DFT results

## monoclinic GdBi2AuO6 (P2/m, monoclinic)
r²SCAN results
volume of the unit cell: 150.7 Å³
number of formula units Z: 1
volume per atom: 15.07 Å³

## Al2SbP (P-4m2)
HSE results
volume of the unit cell: 98.40 Å³
number of formula units Z: 1

## ZrAs2O7 (C2/c)
r²SCAN results
volume of the unit cell: 670.4 Å³
number of formula units Z: 4

## tetragonal WAl3 (I4/mmm, tetragonal)
SevenNet-l3i5 (machine-learned potential) results
volume of the unit cell: 120.9 Å³
number of atoms in the cell: 8
volume per atom: 15.11 Å³

## orthorhombic Pb3ZrHf2O9 (Cmmm, orthorhombic)
GGA-PBEsol results
volume of the unit cell (30 atoms): 420.1 Å³
volume per atom: 14.00 Å³

## monoclinic Al4InGaN2As4 (Cm, monoclinic)
PET-OMAD-S (machine-learned potential) results
volume of the unit cell: 456.4 Å³
number of formula units Z: 2

## orthorhombic HfFePb (Pnma, orthorhombic)
r²SCAN results
volume of the unit cell: 223.0 Å³
number of formula units Z: 4

## orthorhombic ZnSnBi2 (Pmmn, orthorhombic)
r²SCAN results
volume of the unit cell: 220.0 Å³
number of atoms in the cell: 8

## orthorhombic MnFe3Co (Imm2, orthorhombic)
GGA-PBEsol results
remark: doubtful
volume of the unit cell: 101.7 Å³
number of atoms in the cell: 10

## NaGaAsH (P63mc)
HSE results
volume of the unit cell: 149.1 Å³
number of atoms in the cell: 8

## Nb5Pt3Si8 (Pm)
PET-OMAD-S (machine-learned potential) results
volume of the unit cell: 239.6 Å³
number of atoms in the cell: 16

## AgBr (Cmcm)
r²SCAN results
volume of the unit cell: 185.8 Å³
number of formula units Z: 4